Q: What does PBEsol, with HSE06's band energies give for wurtzite AlN (P6_3mc)?
A: The weighted hole mobility is 120 cm²/(V s) and the hole mobility in the basal plane, where the crystal is tetragonal, trigonal or hexagonal is 28 cm²/(V s).